At the r²SCAN level, Sr2Pt4ZnSi3 (P-4m2) (remark: metallic, and in good metals electrons carry most of the heat) shows a bulk-to-shear modulus ratio of 3.96, a longitudinal wave speed c_L of 4.11 km s⁻¹, a transverse speed of sound of 1.79 km s⁻¹, an average elastic wave velocity v_m of 2.02 km s⁻¹, a Debye temperature T_D of 227 K and a theoretical minimum κ_L of 0.61 W/mK.
At the HSE06 level, the (10-10) surface of SrTe (P63/mmc) (4.0 Å film) shows a surface energy of 0.40 J/m².
At the r2SCAN+rVV10 level, C4H14F6N2O6P2U2 (P2_1/c) shows an opposite-spin valence band edge below the VBM of 2.79 eV and a CBM offset between the two spin channels of 1.02 eV.
At the optB86b-vdW level, thallium monofluoride (TlF) (Fm-3m) shows a ΔH_f of -1.75 eV atom⁻¹. Experimentally, it has a formation enthalpy of -326 kJ/mol (NaCl type).
According to r²SCAN, KEr2CuSe4 (Cmcm) (remark: 4f levels left out) has a distance to the convex hull of 0.0 meV per atom and a density ρ of 6.25 g cm⁻³.
At the WC level, Ta3CoPd2Ge3 (Amm2) shows a N(E) within ~0.2 eV of E_F of 0.736 states/eV per atom.
At the r2SCAN+rVV10 shifted to the HSE06 gap level, Rb2Ga2P2S9 (Pmn2_1) shows a refractive index extrapolated to infinite wavelength of 2.09, an ε_∞ of 4.36, a real refractive index (589 nm) of 2.17, a long-wavelength refractive-index anisotropy of 0.046, a birefringence Δn at 589 nm of 0.057 and an Abbe number of 19.
According to r2SCAN + spin-orbit coupling, negative charge carriers (e⁻) in SrBiO2Cl (Cmcm) has a 900 K Seebeck coefficient when doped to 1e+18 carriers per cubic centimeter of -736 μV/K, a 900 K Seebeck coefficient when doped to 1e+19 carriers per cubic centimeter of -538 μV/K, a 900 K Seebeck coefficient when doped to 1e+20 carriers per cubic centimeter of -339 μV/K and a 900 K Seebeck coefficient when doped to 1e+21 carriers per cubic centimeter of -142 μV/K.